DFT results

Within r²SCAN, the (0001) face of Ru7W (P-6m2, No. 187) (WRu3 termination above 4 Ru) is found to have an E_vac − EF of 4.92 eV.
The (151) face of LaSn2 (Cmmm, No. 65) was studied in r2SCAN+rVV10, where its E_vac − EF equals 3.35 eV.
Within HSE, the (001) surface of Ti2Nb3N5 (C2/m) (19.4 Å film) is found to have an E_vac − EF of 3.13 eV.
The (11-23) surface of AlB2-type MnB2 (P6/mmm) was studied in r²SCAN, where its E_vac − EF equals 4.70 eV. In the lab, MnB2 (P6/mmm) shows a work function of 4.13 eV (298 K).
Within r²SCAN, the (021) face of Hf3P (Cmcm, No. 63) is found to have an E_vac − EF of 3.71 eV.
Within r²SCAN, the (10-11) surface of skutterudite Co2Ge3S3 (R-3) (ending in GeS2 over Ge) is found to have an E_vac − EF of 4.72 eV.
The (0001) face of Hf6InN (R-3, No. 148) was studied in r²SCAN, where its E_vac − EF equals 4.34 eV.
Within r²SCAN, the (100) face of Fe4Ge4U3 (Immm, No. 71) (Fe4Ge4U3 termination above Fe4Ge4U3) is found to have an E_vac − EF of 3.87 eV.
The (0001) face of N2SrTa (R-3m, No. 166) was studied in r²SCAN, where its E_vac − EF equals 3.26 eV.
The (101) face of Mo3P (I-42m, No. 121) (Mo termination above Mo and Mo) was studied in r²SCAN, where its E_vac − EF equals 4.08 eV.
The (0001) face of AgS6Ti3 (P-31c, No. 163) (half a plane of Ag termination above 3 S) was studied in r²SCAN, where its E_vac − EF equals 4.16 eV.
Within r²SCAN, the (10-10) surface of Mg2RhSi (P63/mmc) (3.6 Å film) is found to have an E_vac − EF of 2.82 eV.
The (101) face of AuZr (Cmcm, No. 63) was studied in r2SCAN+rVV10, where its E_vac − EF equals 4.25 eV.
The (100) face of CoInTi2 (C2/m, No. 12) (d_slab = 12.3 Å) was studied in r²SCAN, where its E_vac − EF equals 2.94 eV.
Within r²SCAN, the (11-20) face of beta-Si2U (P6/mmm, No. 191) (d_slab = 4.0 Å) is found to have an E_vac − EF of 4.17 eV. As measured, Si2U (phase not stated) has a work function of 3 eV (thermionic emission).
Within r²SCAN, the (20-1) face of Ge2NRu2Sr2 (C2/m, No. 12) (Ge termination above Ru) is found to have an E_vac − EF of 4.23 eV.